Simulation summary

Task: estimate the hybrid DFT (HSE06) result for RbDy2Ag3Te5 (Cmcm) (remark: 4f levels left out).
Answer: calculated energy gap 1.56 eV

Task: estimate the DFT (r2SCAN) result for rhombohedral Li3NbSeTe3 (R3m).
Answer: calculated energy gap 0.61 eV